When TiTe$_{5}$ (Cm) is calculated with r2SCAN+rVV10, the average QTAIM charge of Ti is 1.46 e and the average QTAIM charge of Te is -0.29 e. When Ca$_{2}$GaSn$_{4}$ (I4/mmm) is calculated with DFT (r2SCAN), the average QTAIM charge of Ca is 1.34 e, the average QTAIM charge of Ga is -0.45 e and the average QTAIM charge of Sn is -0.56 e. When Ga$_{3}$O$_{3}$(PO$_{4}$) (R3m) is calculated with DFT (r2SCAN), the average QTAIM charge of Ga is 2.04 e, the average QTAIM charge of P is 3.92 e and the average QTAIM charge of O is -1.43 e. We ran DFT (r2SCAN) on HgCrIrO$_{6}$ (C2) and found that its average QTAIM charge of Hg is 1.25 e, its average QTAIM charge of Cr is 2.06 e, its average QTAIM charge of Ir is 2.21 e and its average QTAIM charge of O is -0.92 e. When Mg$_{4}$Rh$_{5}$Ir (P4/mmm) is calculated with DFT (r2SCAN), the average QTAIM charge of Mg is 1.58 e, the average QTAIM charge of Rh is -1.24 e and the average QTAIM charge of Ir is -0.15 e. When C$_{14}$H$_{9}$ClN$_{4}$O$_{5}$S (P-1) is calculated with r2SCAN+rVV10, the average QTAIM charge of C is 0.23 e, the average QTAIM charge of H is 0.21 e, the average QTAIM charge of O is -0.64 e, the average QTAIM charge of N is -0.47 e, the average QTAIM charge of S is 0.07 e and the average QTAIM charge of Cl is -0.17 e. We ran r2SCAN+U on Mn2SiF8 (C2/m) and found that its average QTAIM charge of Mn is 1.70 e, its average QTAIM charge of Si is 3.42 e and its average QTAIM charge of F is -0.85 e. When Ba2Pd4Bi3Sb (P-4m2) is calculated with r2SCAN+rVV10, the average QTAIM charge of Ba is 1.29 e, the average QTAIM charge of Pd is -0.61 e, the average QTAIM charge of Bi is -0.01 e and the average QTAIM charge of Sb is -0.12 e.